Simulation summary

Crystal & Symmetry & System & Method & Sb Mössbauer isomer shift with respect to InSb [mm/s] & Sb Mössbauer quadrupole coupling constant e²qQ [mm/s] & Principal EFG component V$_{zz}$ at the Sb site [×10²¹ V/m²] & Electric field gradient asymmetry η at the antimony nucleus \\
\hline
PtSiSb & Pbca & 121Sb Mössbauer spectrum & r²SCAN & -0.22 & 5.19 & -11.8 & 0.47 \\
GdSbAt$_{6}$ & C2 & 121Sb Mössbauer spectrum & r2SCAN+rVV10 & -7.68 & 0.68 & -1.54 & 0.37 \\
AuSbTe2 & R-3m & 121Sb Mössbauer spectrum & r2SCAN+rVV10 & -4.42 & 0.75 & -1.71 & 0.00 \\
BiSbF$_{8}$ & P2$_{1}$/m & 121Sb Mössbauer spectrum & r2SCAN+rVV10 & 9.94 & -1.55 & 3.53 & 0.32 \\
nickel gold antimonide (NiAuSb$_{2}$) & P$\bar{3}$m1 & 121Sb Mössbauer spectrum & r²SCAN & -1.34 & -1.60 & 3.64 & 0.00 \\
ordered Ba$_{3}$Sb$_{0.5}$P$_{1.5}$ & P2$_{1}$/m & 121Sb Mössbauer spectrum & r2SCAN+rVV10 & 1.20 & 1.52 & -3.47 & 0.38 \\